Computed values

| Formula | Space group | System | Theory | Result |
|---|---|---|---|---|
| Ag4Ga | I4/m | - | DFT (r2SCAN) | bare Drude plasma energy 7.83 eV; minimum Drude plasma frequency over polarization directions 7.76 eV; negative of the ratio of the real to the imaginary part of the permittivity at 633 nm 1.8; solar absorptivity of the opaque material 18 %; daylight transmittance of a 10 nm film 35 %; spectral width of the indefinite-permittivity range 0.00 eV |
| Ruddlesden-Popper Ca3Ti2O7(100)/tetragonal BiOI(001) interface | - | - | r2SCAN+rVV10 | work of separation W_sep 0.34 J m⁻²; closest atomic contact across the interface 3.39 Å; interface dipole (ID) -0.03 eV |
| orthorhombic Mg2CoRuSb2 (magnesium cobalt ruthenium antimonide) | #72 | 121Sb Mössbauer spectrum | DFT (r2SCAN) | Sb isomer shift relative to InSb 1.85 mm/s; e²qQ for Sb 5.86 mm/s; principal EFG component Vzz at the Sb site -13.4 ×10²¹ V/m²; Sb-site field-gradient asymmetry parameter 0.09 |
| rhombohedral Y-Sc-Al compound YSc3Al8 | #160 | - | DFT (r2SCAN) | average Bader volume per Y atom 16.6 Å3; average Bader volume per Sc atom 13.1 Å3; average Bader volume per Al atom 20.8 Å3 |
| triclinic BiB3S6 | #1 | - | r2SCAN shifted to the HSE06 gap + spin-orbit coupling | calculated optical absorption onset relative to Eg 0.31 eV; energy at which direct absorption first reaches 10 per micrometre 2.08 eV; direct absorption coefficient at 589 nm 11 per μm; ideal solar cell efficiency η (thickness L = 0.5 μm, direct absorption) 22.0 % |
| Tl3ZnMn2F9 | P-3m1 | - | r2SCAN+U | size of the spin moment per manganese atom with spin-orbit interaction included 4.26 μ_B |
| LaYIr4 | F-43m | - | DFT (r2SCAN) | CIELAB lightness L* 84; CIELAB red-green coordinate a* 3; CIELAB b* 5; CIELAB chroma 5 |
| tetragonal Ba2InO3Br | #129 | - | hybrid DFT (HSE06) | calculated E_gap 3.3 eV |